DFT results

According to HSE06, a vacant N site (Va_N) in silicon dicarbodiimide (Si(CN₂)₂) (space group Pn3̄m, no. 224) (remark: The perfect crystal gains by a distortion that a defect or a carrier set off in another calculation, so it is probably unstable at 0 K, and these numbers are for the undistorted form; From another starting structure this defect rearranged the whole cell, so a lower form exists, its energies are upper limits, and its levels may be wrong) has a ZPL (h⁺ capture at q = 0) of 3.01 eV, a reorganisation energy λ for hole capture by a centre of charge 0 of 1.63 eV, an average phonon energy for hole capture in charge state 0 of 133 meV, a lower bound on the Huang–Rhys factor S for hole capture in charge state 0 of 12.3, a classical barrier ΔEb for non-radiative hole capture in the 0 charge state of 0.29 eV and a vertical emission energy for radiative hole capture by the 0 state of 1.38 eV. At the r²SCAN with HSE06 band edges level, Fe substituting for Zn (Fe_Zn) in Zn₈Se₇S (space group F4̄3m, no. 216) (16e (0.62, 0.62, 0.62)) shows a no-phonon line energy for electron trapping by the defect in charge state +1 of 1.76 eV, a relaxation energy for electron capture in charge state +1 of 0.22 eV, a mean phonon energy ħω for electron capture at q = +1 of 25 meV, a lower-bound estimate of the Huang–Rhys parameter S for electron trapping in charge state +1 of 8.8, a classical barrier height Eb for radiationless electron capture at defect charge +1 of 2.70 eV and an emission maximum assuming radiative electron capture by a center of charge +1 of 1.54 eV. According to r²SCAN with HSE06 band edges, Mg substituting for Li (Mg_Li) in lithium hafnate (Li₂HfO₃) (space group C2/c, no. 15) (4e (0, 0.24, 0.25)) (remark: further charges may be stable) has a ZPL (h⁺ capture at q = 0) of 5.41 eV, a reorganisation energy λ for hole capture by a centre of charge 0 of 1.33 eV, an average phonon energy for hole capture in charge state 0 of 64 meV, a lower bound on the Huang–Rhys factor S for hole capture in charge state 0 of 20.7, a classical barrier ΔEb for non-radiative hole capture in the 0 charge state of 3.14 eV and a vertical emission energy for radiative hole capture by the 0 state of 4.09 eV. According to r²SCAN+rVV10 with HSE06 band edges, N substituting for Se (N_Se) in Mg₂CdSe₃ (space group Cc, no. 9) (Wyckoff position 4a (0.37, 0.26, 0.63)) has a no-phonon line energy for electron trapping by the defect in charge state 0 of 2.14 eV, a relaxation energy for electron capture in charge state 0 of 0.48 eV, a mean phonon energy ħω for electron capture at q = 0 of 36 meV, a lower-bound estimate of the Huang–Rhys parameter S for electron trapping in charge state 0 of 13.4, a classical barrier height Eb for radiationless electron capture at defect charge 0 of 1.43 eV and an emission maximum assuming radiative electron capture by a center of charge 0 of 1.66 eV. According to r²SCAN with HSE06 band edges, Sr substituting for Y (Sr_Y) in cubic yttrium(III) oxide (Wyckoff position 8a (0, 0, 0)) (remark: further charges may be stable) has a no-phonon line energy for electron trapping by the defect in charge state 0 of 4.62 eV, a relaxation energy for electron capture in charge state 0 of 1.10 eV, a mean phonon energy ħω for electron capture at q = 0 of 49 meV, a lower-bound estimate of the Huang–Rhys parameter S for electron trapping in charge state 0 of 22.5, a classical barrier height Eb for radiationless electron capture at defect charge 0 of 2.83 eV and an emission maximum assuming radiative electron capture by a center of charge 0 of 3.53 eV. At the r²SCAN+rVV10 with HSE06 band edges level, F on Se's site in rock-salt CaSe (space group Fm-3m) shows a ZPL (h⁺ capture at q = 0) of 2.71 eV, a reorganisation energy λ for hole capture by a centre of charge 0 of 0.77 eV, an average phonon energy for hole capture in charge state 0 of 27 meV, a lower bound on the Huang–Rhys factor S for hole capture in charge state 0 of 28.6, a classical barrier ΔEb for non-radiative hole capture in the 0 charge state of 1.22 eV and a vertical emission energy for radiative hole capture by the 0 state of 1.94 eV. According to r²SCAN with HSE06 band edges, Cr substituting for Ge (Cr_Ge) in Ag₂CdGeS₄ (space group Pmn2₁, no. 31) has a no-phonon line energy for electron trapping by the defect in charge state +1 of 1.38 eV, a relaxation energy for electron capture in charge state +1 of 0.15 eV, an emission maximum assuming radiative electron capture by a center of charge +1 of 1.23 eV and a spectral width of the emission at T = 300 K (e⁻ capture, initial q = +1) of 0.21 eV. At the r²SCAN with HSE06 band edges level, Mg substituting for Ga (Mg_Ga) in tetragonal double perovskite Sr₂GaSbO₆ (remark: further charges may be stable) shows a no-phonon line energy for electron trapping by the defect in charge state 0 of 2.54 eV, a relaxation energy for electron capture in charge state 0 of 0.86 eV, a mean phonon energy ħω for electron capture at q = 0 of 55 meV, a lower-bound estimate of the Huang–Rhys parameter S for electron trapping in charge state 0 of 15.7, a classical barrier height Eb for radiationless electron capture at defect charge 0 of 0.83 eV and an emission maximum assuming radiative electron capture by a center of charge 0 of 1.69 eV. According to r²SCAN with HSE06 band edges, Mg vacancy in Mg3(BO3)2 (space group Pnnm) (site 2a at 0 0 0) has a no-phonon line energy for electron trapping by the defect in charge state -1 of 4.35 eV, a relaxation energy for electron capture in charge state -1 of 1.17 eV, a mean phonon energy ħω for electron capture at q = -1 of 92 meV, a lower-bound estimate of the Huang–Rhys parameter S for electron trapping in charge state -1 of 12.7, a classical barrier height Eb for radiationless electron capture at defect charge -1 of 2.16 eV and an emission maximum assuming radiative electron capture by a center of charge -1 of 3.18 eV. According to r²SCAN+rVV10 with HSE06 band edges, a vacant Te site (Va_Te) in molybdenum ditelluride (MoTe₂) (space group P6̄m2, no. 187) (2h (1/3, 2/3, z) site with z = 0.06) has a ZPL (h⁺ capture at q = -1) of 0.85 eV, a reorganisation energy λ for hole capture by a centre of charge -1 of 0.08 eV, a vertical emission energy for radiative hole capture by the -1 state of 0.76 eV and a 300 K emission peak width (FWHM) for capture of a VBM hole by the -1 charge state of 0.15 eV. According to r²SCAN with HSE06 band edges, Si on N's site in CuSCN (space group P63mc) has a no-phonon line energy for electron trapping by the defect in charge state 0 of 1.69 eV, a relaxation energy for electron capture in charge state 0 of 0.38 eV, a mean phonon energy ħω for electron capture at q = 0 of 73 meV, a lower-bound estimate of the Huang–Rhys parameter S for electron trapping in charge state 0 of 5.3, a classical barrier height Eb for radiationless electron capture at defect charge 0 of 1.11 eV and an emission maximum assuming radiative electron capture by a center of charge 0 of 1.31 eV. At the r²SCAN+rVV10 with HSE06 band edges level, Te on the Cd site (Te_Cd) in HgCd₃Te₄ (space group P4̄3m, no. 215) (remark: further charges may be stable) shows a no-phonon line energy for electron trapping by the defect in charge state +1 of 0.74 eV, a relaxation energy for electron capture in charge state +1 of 0.44 eV, a mean phonon energy ħω for electron capture at q = +1 of 13 meV, a lower-bound estimate of the Huang–Rhys parameter S for electron trapping in charge state +1 of 34.2 and a classical barrier height Eb for radiationless electron capture at defect charge +1 of 0.05 eV. According to r²SCAN with HSE06 band edges, O on As's site in CuAu-ordered Ga2AsP (space group P-4m2) has a ZPL (h⁺ capture at q = 0) of 1.02 eV, a reorganisation energy λ for hole capture by a centre of charge 0 of 0.12 eV, a vertical emission energy for radiative hole capture by the 0 state of 0.90 eV and a 300 K emission peak width (FWHM) for capture of a VBM hole by the 0 charge state of 0.18 eV. According to r²SCAN with HSE06 band edges, Zr substituting for La (Zr_La) in monoclinic lanthanum borate (remark: further charges may be stable) has a ZPL (h⁺ capture at q = 0) of 4.87 eV, a reorganisation energy λ for hole capture by a centre of charge 0 of 1.16 eV, an average phonon energy for hole capture in charge state 0 of 76 meV, a lower bound on the Huang–Rhys factor S for hole capture in charge state 0 of 15.1, a classical barrier ΔEb for non-radiative hole capture in the 0 charge state of 2.99 eV and a vertical emission energy for radiative hole capture by the 0 state of 3.72 eV. According to r²SCAN with HSE06 band edges, Be substituting for B (Be_B) in lithium metaborate (LiBO₂) (space group I4̄2d, no. 122) has a no-phonon line energy for electron trapping by the defect in charge state 0 of 7.24 eV, a relaxation energy for electron capture in charge state 0 of 1.55 eV, a mean phonon energy ħω for electron capture at q = 0 of 108 meV, a lower-bound estimate of the Huang–Rhys parameter S for electron trapping in charge state 0 of 14.4, a classical barrier height Eb for radiationless electron capture at defect charge 0 of 5.20 eV and an emission maximum assuming radiative electron capture by a center of charge 0 of 5.69 eV. At the r²SCAN+rVV10 with HSE06 band edges level, interstitial In in wurtzite InP (space group P63mc) shows a no-phonon line energy for electron trapping by the defect in charge state +2 of 1.23 eV, a relaxation energy for electron capture in charge state +2 of 0.12 eV, a mean phonon energy ħω for electron capture at q = +2 of 31 meV, a lower-bound estimate of the Huang–Rhys parameter S for electron trapping in charge state +2 of 4.0, a classical barrier height Eb for radiationless electron capture at defect charge +2 of 2.45 eV and an emission maximum assuming radiative electron capture by a center of charge +2 of 1.10 eV.